First-principles data

crystal & space group & functional & remark & result \\
\hline
non-crystalline HfLaYON (27.7 at.% Hf, 9.1 at.% La, 2.8 at.% Y, 34.4 at.% O and 26 at.% N) & - & r²SCAN+rVV10 & a learned potential made the glass & Cahill-Pohl minimum thermal conductivity at 300 K 0.79 W/mK; high-temperature amorphous limit of thermal conductivity (Cahill–Pohl) 0.86 W/mK; longitudinal speed of sound 4.52 km s⁻¹; transverse acoustic velocity 2.33 km s⁻¹ \\
Y$_4$Ir$_3$Ga & Pmm2 & r2SCAN & - & minimum iridium–gallium bond distance d$_{min}$ 2.55 Å; minimum Ir–Ir interatomic distance 2.73 Å; minimum yttrium–iridium bond distance d$_{min}$ 2.85 Å \\